Calculated properties

Compound	Space group	Case	Functional	Remark	Result
Ir(111)/KMgF3(110)	-	-	r²SCAN+rVV10	this method failed a lab check: a work of adhesion's change between two substrates	work of separation 0.52 J/m²; work of adhesion (at most twice the metal's surface energy) 0.52 J/m²; contact angle 145 degrees
V2RhPt	Cmmm, orthorhombic	-	PBEsol+DMFT	-	largest lasting moment of a d shell in the paramagnet 0.349 μB; largest instantaneous moment of a d shell 1.930 μB; mass enhancement of the quasiparticles 1.355
Cd4S3Se	Pmn21, orthorhombic	-	r²SCAN	-	formation energy -0.78 eV/atom
LaAg8Sn3	P3m1, trigonal	-	r²SCAN	-	mean Bader basin volume (La) 22.3 Å³; mean Bader basin volume (Ag) 19.2 Å³; mean Bader basin volume (Sn) 25.6 Å³
ErPtZn	Pnma, orthorhombic	-	r²SCAN	4f levels left out	theoretical band gap with spin-orbit coupling 0.00 eV
Li5AlO4	Pbca	Fe on Li's site, site 8c at 0.17 0.62 0.61	r²SCAN with HSE06 band edges	-	unpaired electrons (charge +2) 5; unpaired electrons (charge +1) 4; unpaired electrons (charge 0) 3; unpaired electrons (charge -1) 2
Ca6PtAg5	Cmmm, orthorhombic	-	r²SCAN	-	interband ε2 (3 eV) 4.8; interband ε2 (5 eV) 3.9
K2CaBr4	Pbam, orthorhombic	-	G0W0 with spin-orbit coupling	-	theoretical band gap 7.14 eV
Ba2Au	I4/mmm	neutral Ba interstitial, 27-atom cell, Ba-rich	HSE	doubtful: it includes the strain energy of another functional's geometry	formation energy 2.45 eV
Y2AgIn3	Fmmm, orthorhombic	-	r²SCAN	-	magnetic moment 0.07 μB/atom
BaPdCdGa	R3m, rhombohedral	constrained to the BaPdInGa lattice	HSE	-	lowest optical phonon at the zone centre (negative if imaginary) 56.69 cm⁻¹
Cs2H4TeO6	C2/c, monoclinic	-	r²SCAN+rVV10	-	formation energy -1.38 eV/atom